First-principles data

- RbGd2CuSeS3 in Cmcm: r²SCAN minimum copper–sulfur bond distance d_min 2.33 Å, minimum copper–selenium bond distance d_min 2.45 Å, minimum gadolinium–sulfur bond distance d_min 2.75 Å, minimum rubidium–selenium bond distance d_min 3.28 Å
- Cs₂Ho₂NpSe₆ in C2/m: r2SCAN+rVV10 minimum neptunium–selenium bond distance d_min 2.83 Å, minimum holmium–selenium bond distance d_min 2.85 Å, minimum cesium–selenium bond distance d_min 3.58 Å
- Sc₂ZrAl in I4/mmm: r²SCAN nearest-neighbour Sc–Sc distance 3.03 Å, minimum zirconium–aluminum bond distance d_min 3.03 Å
- Rb₂NaTi₃F₁₂ in P2₁/m: r2SCAN+U minimum titanium–fluorine bond distance d_min 1.88 Å, minimum sodium–fluorine bond distance d_min 2.24 Å, minimum rubidium–fluorine bond distance d_min 2.82 Å
- Mg₄Sb₂O₉ in P1̄: r²SCAN minimum antimony–oxygen bond distance d_min 1.90 Å, minimum magnesium–oxygen bond distance d_min 1.98 Å
- CdBeBr₄ in P4̄2c: r2SCAN+rVV10 minimum beryllium–bromine bond distance d_min 2.19 Å, minimum cadmium–bromine bond distance d_min 2.61 Å
- Sc2TaGe2 in P4/mbm: r²SCAN nearest-neighbour Ge–Ge distance 2.62 Å, minimum scandium–germanium bond distance d_min 2.71 Å, minimum tantalum–germanium bond distance d_min 2.72 Å
- CsCePdTe₃ in Cmcm: r2SCAN+rVV10 minimum palladium–tellurium bond distance d_min 2.66 Å, minimum cerium–tellurium bond distance d_min 3.06 Å, minimum cesium–tellurium bond distance d_min 3.78 Å